| Compound | Symmetry | Method | Result |
|---|---|---|---|
| orthorhombic La₄Li₃Rh | Pmm2 | r2SCAN | unit-cell volume 232.0 Å³; number of atoms in the cell 8 |
| rhombohedral CsIn₆Sc₇Te₁₄ | R3̄ | r²SCAN+rVV10 | unit-cell volume (hexagonal axes, Z = 3) 2611 Å³; volume per atom 31.08 Å³ |
| MgBe4Te5 | P3m1 | r²SCAN+rVV10 | unit-cell volume (20 atoms) 487.8 Å³ |
| tetragonal NdOSbZn | P4/nmm | r2SCAN | unit-cell volume 166.3 Å³; number of formula units Z 2 |